DFT results

According to time-dependent r2SCAN, CsCeSiSe₄ (space group P2₁2₁2₁) has a main peak of electron energy loss by TDDFT of 18.3 eV.